Calculations on CuAg₂Au₈ (C2/m) with r2SCAN meta-GGA yield a permittivity at 633 nm (ε1) of -11 and a permittivity at 633 nm (ε2) of 3.3.
With r2SCAN+rVV10, we obtain for TlYTe₄ (P4/mcc) a density of 6.89 g/cm³, an energy above competing phases of -10 meV/atom and a cohesive energy of 3.62 eV/atom.
With r2SCAN meta-GGA, we obtain for CrFe₅Rh₆ (Immm) an electrons per atom (filled shells, Cr 3d) of 4.9, a band centre from the Fermi level (filled shells, Cr 3d) of -2.19 eV, an electrons per atom (filled shells, Fe 3d) of 6.4, a band centre from the Fermi level (filled shells, Fe 3d) of -3.96 eV, an electrons per atom (filled shells, Rh 4d) of 8.4 and a band centre from the Fermi level (filled shells, Rh 4d) of -3.19 eV.
Calculations on TlGdZnSe3 (Cmcm) with r2SCAN+rVV10 yield a sizes of spin moments (with spin-orbit coupling, Gd) of 6.96 μB.